CaP2 (P21/c)
functional: r2SCAN shifted to the HSE06 gap
calculated offset of the absorption onset above the band gap: 0.48 eV
lowest photon energy with direct absorption coefficient α_dir ≥ 10 μm⁻¹: 2.32 eV
coefficient of direct absorption for 589 nm light: 2.2 per μm
photovoltaic efficiency limit of a 0.5 μm film from direct optical transitions: 16.9 %

triclinic Ag2AuNpCl8 (P-1)
functional: r2SCAN+rVV10 shifted to the HSE06 gap
calculated offset of the absorption onset above the band gap: 0.09 eV
lowest photon energy with direct absorption coefficient α_dir ≥ 10 μm⁻¹: 3.18 eV
coefficient of direct absorption for 589 nm light: 3.8 per μm
photovoltaic efficiency limit of a 0.5 μm film from direct optical transitions: 19.0 %

orthorhombic SrPdO3 (Pnma)
functional: r2SCAN shifted to the HSE06 gap
calculated offset of the absorption onset above the band gap: 0.05 eV
lowest photon energy with direct absorption coefficient α_dir ≥ 10 μm⁻¹: 1.48 eV
coefficient of direct absorption for 589 nm light: 36 per μm
photovoltaic efficiency limit of a 0.5 μm film from direct optical transitions: 31.9 %

rhombohedral Mn3Cr(PO4)6 (R3)
functional: r2SCAN+U shifted to the HSE06 gap
calculated offset of the absorption onset above the band gap: 0.01 eV
lowest photon energy with direct absorption coefficient α_dir ≥ 10 μm⁻¹: 1.14 eV
coefficient of direct absorption for 589 nm light: 13 per μm
photovoltaic efficiency limit of a 0.5 μm film from direct optical transitions: 31.5 %